At the GGA-PBEsol level, FeAgK2F6 (Fm-3m, No. 225) shows a unit cell volume (Z = 4) of 628.3 Å³.

According to GGA-PBEsol, Ga2In2As3Sb (Pm, No. 6) has a unit cell volume (8 atoms) of 214.0 Å³.

According to HSE, ordered Ge0.25Si0.75 (I-42d, No. 122) has a unit cell volume (16 atoms) of 331.7 Å³.

At the GGA-PBEsol level, GaIn3PAs3 (Pmm2, No. 25) shows a unit cell volume of 208.1 Å³, a number of formula units Z of 1 and a volume per atom of 26.01 Å³.

At the LDA level, ZnHg5S4Te2 (P3m1, No. 156) shows a unit cell volume (Z = 1) of 315.4 Å³.

At the r²SCAN level, Zn3TeSe2 (P3m1, No. 156) shows a unit cell volume (Z = 2) of 295.6 Å³ and a volume per atom of 24.63 Å³.

At the GGA-PBEsol level, InAlNi2Ca (I-4m2, No. 119) shows a unit cell volume of 178.5 Å³, a number of formula units Z of 2 and a volume per atom of 17.85 Å³.

According to GGA-PBEsol, InPS (P21/m) has a unit cell volume (6 atoms) of 119.7 Å³.

According to GGA-PBE, SnSiC2 (P-4m2, No. 115) has a unit cell volume of 52.72 Å³ and a number of formula units Z of 1.

At the r²SCAN+rVV10 level, Ga3BN4 (Cm, No. 8) shows a unit cell volume of 157.9 Å³, a number of atoms in the cell of 16 and a volume per atom of 9.870 Å³.

At the r²SCAN level, platinum (Pt) shows a unit cell volume (4 atoms) of 61.34 Å³.

According to HSE, ZrBa2GeO6 (P4/mmm, No. 123) has a unit cell volume of 133.7 Å³ and a number of formula units Z of 1.